defect chalcopyrite HgAl2Se4 (I-4), Li on Hg's site
functional: r2SCAN with HSE06 band edges
remark: further charges may be stable
zero phonon line (electron capture at charge 0): 1.72 eV
relaxation energy (electron capture at charge 0): 0.58 eV
mean phonon energy (electron capture at charge 0): 30 meV
lower bound on the Huang Rhys factor (electron capture at charge 0): 19.4
classical barrier to nonradiative capture (electron capture at charge 0): 0.56 eV
emission peak if radiative (electron capture at charge 0): 1.14 eV

BaSn2O3 (No. 15), point defect In_Sn
functional: r2SCAN with HSE06 band edges
zero phonon line (electron capture at charge 0): 1.10 eV
relaxation energy (electron capture at charge 0): 0.41 eV
mean phonon energy (electron capture at charge 0): 42 meV
lower bound on the Huang Rhys factor (electron capture at charge 0): 9.7
classical barrier to nonradiative capture (electron capture at charge 0): 0.30 eV
emission peak if radiative (electron capture at charge 0): 0.69 eV

4H-SiC (No. 186), point defect Ge_C, Wyckoff site 2b, x = 1/3, y = 2/3, z = 0.44
functional: HSE06
zero phonon line (electron capture at charge +1): 2.71 eV
relaxation energy (electron capture at charge +1): 0.32 eV
mean phonon energy (electron capture at charge +1): 86 meV
lower bound on the Huang Rhys factor (electron capture at charge +1): 3.7
classical barrier to nonradiative capture (electron capture at charge +1): 4.50 eV
emission peak if radiative (electron capture at charge +1): 2.39 eV

NaLuS2 (No. 166), point defect N_S
functional: r2SCAN with HSE06 band edges
zero phonon line (electron capture at charge 0): 2.51 eV
relaxation energy (electron capture at charge 0): 0.67 eV
mean phonon energy (electron capture at charge 0): 26 meV
lower bound on the Huang Rhys factor (electron capture at charge 0): 25.5
classical barrier to nonradiative capture (electron capture at charge 0): 1.25 eV
emission peak if radiative (electron capture at charge 0): 1.84 eV

Al2Se3 (No. 9), point defect Vac_Al, site 4a: 0.16 0.4 0.49
functional: r2SCAN with HSE06 band edges
remark: further charges may be stable
zero phonon line (hole capture at charge -2): 1.53 eV
relaxation energy (hole capture at charge -2): 1.05 eV
mean phonon energy (hole capture at charge -2): 9 meV
lower bound on the Huang Rhys factor (hole capture at charge -2): 122.6
classical barrier to nonradiative capture (hole capture at charge -2): 0.06 eV

BaCu2GeSe4 (No. 152), point defect Sb_Ge
functional: r2SCAN+rVV10 with HSE06 band edges
zero phonon line (hole capture at charge 0): 0.87 eV
relaxation energy (hole capture at charge 0): 0.20 eV
mean phonon energy (hole capture at charge 0): 19 meV
lower bound on the Huang Rhys factor (hole capture at charge 0): 10.4
classical barrier to nonradiative capture (hole capture at charge 0): 0.57 eV
emission peak if radiative (hole capture at charge 0): 0.67 eV

Pb(OH)I (No. 62), point defect S_O
functional: r2SCAN with HSE06 band edges
zero phonon line (electron capture at charge +1): 3.09 eV
relaxation energy (electron capture at charge +1): 1.02 eV
mean phonon energy (electron capture at charge +1): 30 meV
classical barrier to nonradiative capture (electron capture at charge +1): 1.05 eV
emission peak if radiative (electron capture at charge +1): 2.07 eV
emission width at 300 K (electron capture at charge +1): 0.57 eV

scheelite-type BaWO4 (I41/a), N on O's site
functional: r2SCAN with HSE06 band edges
zero phonon line (electron capture at charge 0): 3.62 eV
relaxation energy (electron capture at charge 0): 0.92 eV
mean phonon energy (electron capture at charge 0): 70 meV
lower bound on the Huang Rhys factor (electron capture at charge 0): 13.2
emission peak if radiative (electron capture at charge 0): 2.70 eV

ScGa7N8 (No. 8), point defect C_N, site 2a: 0.69 0 0.0
functional: r2SCAN with HSE06 band edges
remark: further charges may be stable
zero phonon line (electron capture at charge 0): 2.26 eV
relaxation energy (electron capture at charge 0): 0.33 eV
mean phonon energy (electron capture at charge 0): 62 meV
emission peak if radiative (electron capture at charge 0): 1.93 eV

K2Au2SnS4 (P-1), N on S's site, site 2i at 0.28 0.41 0.78
functional: r2SCAN+rVV10 with HSE06 band edges
zero phonon line (hole capture at charge -1): 1.51 eV
relaxation energy (hole capture at charge -1): 0.48 eV
mean phonon energy (hole capture at charge -1): 34 meV
lower bound on the Huang Rhys factor (hole capture at charge -1): 14.3
classical barrier to nonradiative capture (hole capture at charge -1): 0.54 eV
emission peak if radiative (hole capture at charge -1): 1.03 eV

CsSCN (No. 62), point defect F_S
functional: r2SCAN+rVV10 with HSE06 band edges
zero phonon line (electron capture at charge 0): 3.38 eV
relaxation energy (electron capture at charge 0): 2.23 eV
mean phonon energy (electron capture at charge 0): 50 meV
classical barrier to nonradiative capture (electron capture at charge 0): 0.15 eV
emission peak if radiative (electron capture at charge 0): 1.15 eV
emission width at 300 K (electron capture at charge 0): 0.91 eV

tetragonal scheelite BiVO4 (No. 88), point defect Bi_i
functional: r2SCAN with HSE06 band edges
zero phonon line (hole capture at charge +2): 2.54 eV
relaxation energy (hole capture at charge +2): 0.80 eV
mean phonon energy (hole capture at charge +2): 75 meV
lower bound on the Huang Rhys factor (hole capture at charge +2): 10.6
classical barrier to nonradiative capture (hole capture at charge +2): 0.95 eV
emission peak if radiative (hole capture at charge +2): 1.74 eV

monoclinic As2Se3, point defect Co_i
functional: DD-RSH-CAM
zero phonon line (hole capture at charge 0): 1.88 eV
relaxation energy (hole capture at charge 0): 1.27 eV
emission peak if radiative (hole capture at charge 0): 0.61 eV
emission width at 300 K (hole capture at charge 0): 0.61 eV

Cd2OSe (No. 122), point defect Se_i
functional: r2SCAN with HSE06 band edges
remark: further charges may be stable
zero phonon line (hole capture at charge 0): 0.65 eV
relaxation energy (hole capture at charge 0): 0.32 eV
mean phonon energy (hole capture at charge 0): 31 meV
lower bound on the Huang Rhys factor (hole capture at charge 0): 10.4
classical barrier to nonradiative capture (hole capture at charge 0): 0.09 eV
emission peak if radiative (hole capture at charge 0): 0.33 eV

BaTi4O9 (Pmmn), Mn on Ti's site, site 4e at 0.25 0.63 0.25
functional: HSE06
remark: further charges may be stable
zero phonon line (hole capture at charge -1): 2.37 eV
relaxation energy (hole capture at charge -1): 1.27 eV
mean phonon energy (hole capture at charge -1): 78 meV
lower bound on the Huang Rhys factor (hole capture at charge -1): 16.2
classical barrier to nonradiative capture (hole capture at charge -1): 0.24 eV
emission peak if radiative (hole capture at charge -1): 1.10 eV

MgCdO2 (No. 160), point defect Ni_Mg
functional: r2SCAN with HSE06 band edges
remark: further charges may be stable
zero phonon line (hole capture at charge 0): 1.29 eV
relaxation energy (hole capture at charge 0): 0.69 eV
mean phonon energy (hole capture at charge 0): 57 meV
lower bound on the Huang Rhys factor (hole capture at charge 0): 12.1

Cu2In2TeS3 (C2), In on Cu's site
functional: r2SCAN with HSE06 band edges
remark: further charges may be stable
zero phonon line (hole capture at charge 0): 0.70 eV
relaxation energy (hole capture at charge 0): 0.22 eV
mean phonon energy (hole capture at charge 0): 18 meV
lower bound on the Huang Rhys factor (hole capture at charge 0): 12.3
classical barrier to nonradiative capture (hole capture at charge 0): 0.27 eV
emission peak if radiative (hole capture at charge 0): 0.48 eV

B2CS (No. 122), point defect Vac_C
functional: r2SCAN with HSE06 band edges
remark: further charges may be stable
zero phonon line (hole capture at charge +1): 1.14 eV
relaxation energy (hole capture at charge +1): 0.36 eV
mean phonon energy (hole capture at charge +1): 68 meV
lower bound on the Huang Rhys factor (hole capture at charge +1): 5.3
classical barrier to nonradiative capture (hole capture at charge +1): 0.42 eV
emission peak if radiative (hole capture at charge +1): 0.78 eV

SrLaAsSe (No. 160), point defect Vac_Se
functional: r2SCAN+rVV10 with HSE06 band edges
remark: further charges may be stable
zero phonon line (hole capture at charge +1): 0.68 eV
relaxation energy (hole capture at charge +1): 0.38 eV
mean phonon energy (hole capture at charge +1): 16 meV
lower bound on the Huang Rhys factor (hole capture at charge +1): 23.5
classical barrier to nonradiative capture (hole capture at charge +1): 0.06 eV

PdSeO4 (C2/c), O vacancy, site 8f at 0.18 0.08 0.78
functional: r2SCAN with HSE06 band edges
remark: further charges may be stable
zero phonon line (hole capture at charge -1): 2.25 eV
relaxation energy (hole capture at charge -1): 0.50 eV
mean phonon energy (hole capture at charge -1): 56 meV
lower bound on the Huang Rhys factor (hole capture at charge -1): 8.9
classical barrier to nonradiative capture (hole capture at charge -1): 1.55 eV
emission peak if radiative (hole capture at charge -1): 1.75 eV

SrAu2O4 (No. 88), point defect Vac_Au
functional: r2SCAN with HSE06 band edges
zero phonon line (hole capture at charge -1): 1.71 eV

SrMgB2O5 (P21/c), Li on Sr's site
functional: r2SCAN with HSE06 band edges
remark: further charges may be stable
zero phonon line (electron capture at charge 0): 4.68 eV
relaxation energy (electron capture at charge 0): 1.37 eV
mean phonon energy (electron capture at charge 0): 86 meV
classical barrier to nonradiative capture (electron capture at charge 0): 1.99 eV
emission peak if radiative (electron capture at charge 0): 3.30 eV
emission width at 300 K (electron capture at charge 0): 0.84 eV

In2TeO6 (No. 150), point defect Sb_Te, site 1a: 0 0 0
functional: r2SCAN with HSE06 band edges
remark: further charges may be stable
zero phonon line (electron capture at charge 0): 1.99 eV
relaxation energy (electron capture at charge 0): 1.00 eV
mean phonon energy (electron capture at charge 0): 48 meV
lower bound on the Huang Rhys factor (electron capture at charge 0): 20.7
classical barrier to nonradiative capture (electron capture at charge 0): 0.24 eV
emission peak if radiative (electron capture at charge 0): 0.98 eV

HfTiO4 (I41/a), interstitial O
functional: r2SCAN with HSE06 band edges
zero phonon line (hole capture at charge -1): 2.58 eV
relaxation energy (hole capture at charge -1): 1.97 eV

MgCN2 (No. 194), point defect Vac_N
functional: r2SCAN with HSE06 band edges
zero phonon line (hole capture at charge 0): 3.97 eV
relaxation energy (hole capture at charge 0): 1.34 eV
mean phonon energy (hole capture at charge 0): 109 meV
lower bound on the Huang Rhys factor (hole capture at charge 0): 12.2
classical barrier to nonradiative capture (hole capture at charge 0): 1.29 eV
emission peak if radiative (hole capture at charge 0): 2.63 eV

Cu2Ga2SeS3 (No. 5), point defect Vac_S, Wyckoff site 4c, atomic coordinates 0.25, 0.24, 0.25
functional: r2SCAN with HSE06 band edges
remark: further charges may be stable
zero phonon line (hole capture at charge -1): 1.46 eV
relaxation energy (hole capture at charge -1): 0.32 eV
mean phonon energy (hole capture at charge -1): 17 meV
classical barrier to nonradiative capture (hole capture at charge -1): 1.02 eV
emission peak if radiative (hole capture at charge -1): 1.14 eV
emission width at 300 K (hole capture at charge -1): 0.31 eV

GeSb4S7 (P21/m), Ni on Ge's site
functional: r2SCAN+rVV10 with HSE06 band edges
remark: further charges may be stable
zero phonon line (hole capture at charge -1): 1.02 eV
relaxation energy (hole capture at charge -1): 0.83 eV
mean phonon energy (hole capture at charge -1): 13 meV
lower bound on the Huang Rhys factor (hole capture at charge -1): 63.9
classical barrier to nonradiative capture (hole capture at charge -1): 0.01 eV

SiSeS (No. 12), point defect P_Si
functional: r2SCAN+rVV10 with HSE06 band edges
zero phonon line (electron capture at charge +1): 1.62 eV
relaxation energy (electron capture at charge +1): 0.45 eV
mean phonon energy (electron capture at charge +1): 35 meV
lower bound on the Huang Rhys factor (electron capture at charge +1): 12.8
classical barrier to nonradiative capture (electron capture at charge +1): 0.77 eV
emission peak if radiative (electron capture at charge +1): 1.17 eV

Zn2Sn2AsP3 (No. 5), point defect O_P, site multiplicity 2, Wyckoff letter b, coordinates 0, 0.78, 0.5
functional: r2SCAN with HSE06 band edges
remark: further charges may be stable
zero phonon line (electron capture at charge 0): 0.70 eV
relaxation energy (electron capture at charge 0): 0.46 eV
mean phonon energy (electron capture at charge 0): 18 meV
lower bound on the Huang Rhys factor (electron capture at charge 0): 24.8
classical barrier to nonradiative capture (electron capture at charge 0): 0.03 eV

HgCdO2 (No. 12), point defect Hg_Cd
functional: DD-RSH-CAM
remark: The perfect crystal gains by a distortion that a defect or a carrier set off in another calculation, so it is probably unstable at 0 K, and these numbers are for the undistorted form
zero phonon line (electron capture at charge +1): 2.08 eV
relaxation energy (electron capture at charge +1): 0.55 eV
mean phonon energy (electron capture at charge +1): 54 meV
lower bound on the Huang Rhys factor (electron capture at charge +1): 10.1
classical barrier to nonradiative capture (electron capture at charge +1): 1.07 eV
emission peak if radiative (electron capture at charge +1): 1.53 eV

B-Ta2O5 (No. 15), point defect Al_Ta
functional: r2SCAN with HSE06 band edges
remark: further charges may be stable
zero phonon line (electron capture at charge -1): 3.44 eV
relaxation energy (electron capture at charge -1): 1.78 eV
mean phonon energy (electron capture at charge -1): 53 meV
lower bound on the Huang Rhys factor (electron capture at charge -1): 33.3
classical barrier to nonradiative capture (electron capture at charge -1): 0.39 eV
emission peak if radiative (electron capture at charge -1): 1.66 eV

SrTaF7 (No. 11), point defect Vac_F, 2e Wyckoff site, (x, y, z) = (0.65, 0.25, 0.05)
functional: r2SCAN with HSE06 band edges
remark: further charges may be stable
zero phonon line (hole capture at charge 0): 6.43 eV
relaxation energy (hole capture at charge 0): 1.68 eV
mean phonon energy (hole capture at charge 0): 61 meV
lower bound on the Huang Rhys factor (hole capture at charge 0): 27.5
classical barrier to nonradiative capture (hole capture at charge 0): 3.36 eV
emission peak if radiative (hole capture at charge 0): 4.75 eV